First-principles data

Task: estimate the PET-OMat-S (machine-learned potential) result for Ga2In2NSb3 [#156].
Answer: unit cell volume 228.7 Å³ and number of atoms in the cell 8

Q: What does r2SCAN+rVV10 give for the scandium tin selenide Sc2SnSe4 [#62]?
A: The cell volume is 677.9 Å³ and the number of atoms in the cell is 28.